Calculated properties

Formula & Symmetry & Functional & Result \\
\hline
ordered Cs0.5Li0.5Pb & Fd-3m, No. 227 & DFT (r2SCAN) & volume of the conventional unit cell (64 atoms) 2540 Å³ \\
ScAgZn2 & Fm-3m, No. 225 & r²SCAN-L & cell volume (16 atoms) 266.1 Å³ \\
elpasolite Cs2KAlF6 & Fm-3m & MACE-MPA-0 (machine-learned potential) & unit-cell volume 733.1 Å³; number of formula units Z 4 \\
LaCuBr4 & C2/c, No. 15 & r²SCAN+rVV10 & cell volume (24 atoms) 699.8 Å³ \\
Ti2Mo & I4/mmm, No. 139 & hybrid DFT (HSE06) & cell volume (Z = 2) 98.91 Å³ \\
MnCoAl2 & Cmcm & DFT (r2SCAN) & cell volume (Z = 4) 210.9 Å³ \\
Ti2RhCu2Ge2Si2 & P4/nmm & DFT (r2SCAN) & conventional cell volume (Z = 8) 1043 Å³ \\
MnSnTaS6 & P3m1, No. 156 & DFT (LDA) & cell volume 167.6 Å³; number of atoms in the cell 9; volume per atom 18.62 Å³ \\
Ir3Ge7-type molybdenum antimonide & - & r²SCAN+D4 & volume of the unit cell (Z = 4) 881.2 Å³; volume per atom 22.03 Å³ \\
Zn3BeN2O & P4/mmm, No. 123 & DFT (PBEsol) & conventional cell volume (7 atoms) 70.54 Å³ \\
mu-Ta7Ni6 & - & hybrid DFT (HSE06) & volume of the unit cell (hexagonal axes) 556.9 Å³; number of atoms in the cell 39 \\
CsLaCl4 & R-3m & DFT (PBEsol) & cell volume V (hexagonal axes, Z = 3) 585.8 Å³; volume per atom 32.54 Å³ \\
AgVI3 & R-3 & r²SCAN+U+rVV10 & unit cell volume (hexagonal axes, Z = 6) 958.8 Å³ \\
YPtGe2 & Immm, No. 71 & DFT (r2SCAN) & unit cell volume 617.9 Å³; number of atoms in the cell 32; volume per atom 19.31 Å³ \\
AsSe2 & P21 & r²SCAN+rVV10 & unit cell volume (Z = 8) 615.1 Å³ \\
Cs2MgH4 & Pnma, No. 62 & DFT (r2SCAN) & unit cell volume 651.8 Å³; number of atoms in the cell 28 \\
SnTeS4 & C2/m & HSE06+D3 & conventional cell volume (12 atoms) 292.5 Å³ \\
SrLaNiH5 & P2_1/m, No. 11 & DFT (r2SCAN) & cell volume 194.9 Å³; number of formula units Z 2 \\
TlInZrBr6 & R3 & optB88-vdW & conventional cell volume (hexagonal axes) 873.5 Å³; number of formula units Z 3 \\
InAu2Sb & R-3m & BEEF-vdW & conventional cell volume (hexagonal axes) 295.8 Å³; number of formula units Z 3 \\
La3GeS2 & Immm, No. 71 & DFT (LDA) & cell volume 310.5 Å³; number of formula units Z 2 \\
Al12O17 & R3m & DFT (r2SCAN) & unit cell volume (hexagonal axes) 933.5 Å³; number of atoms in the cell 87 \\
CoTeI & C2/m & r²SCAN+rVV10 & unit cell volume (12 atoms) 312.5 Å³ \\
Cd4Hg2SeTe5 & P3m1 & DFT (PBEsol) & unit cell volume (12 atoms) 400.1 Å³ \\
LiGe2As3 & Imm2, No. 44 & DFT (PBEsol) & unit cell volume (12 atoms) 273.9 Å³ \\
calcium thioaluminate (CaAl2S4) & P-42m, No. 111 & DFT (r2SCAN) & unit cell volume 174.3 Å³; number of formula units Z 1 \\
HfTiS2Se2 & Cm, No. 8 & r²SCAN+rVV10 & unit-cell volume 267.8 Å³; number of formula units Z 2 \\
Zn6STeSe4 & C2/m, No. 12 & PET-MAD-S 1.6 (machine-learned potential) & volume of the conventional unit cell 460.5 Å³; number of formula units Z 2; volume per atom 19.19 Å³ \\
Mn6AgZnN2 & P4/mmm, No. 123 & DFT (PBEsol) & volume of the conventional unit cell (Z = 1) 109.2 Å³; volume per atom 10.92 Å³ \\
In3Li & Pm-3m & DFT (PBEsol) & volume of the conventional unit cell (Z = 1) 89.96 Å³ \\
Sc3CoAl3Ge2 & P-62m & optB88-vdW & volume of the unit cell 153.0 Å³; number of formula units Z 1 \\
In2HfTaSi2 & P-3m1, No. 164 & SevenNet-0 (machine-learned potential) & unit-cell volume (6 atoms) 114.1 Å³; volume per atom 19.02 Å³ \\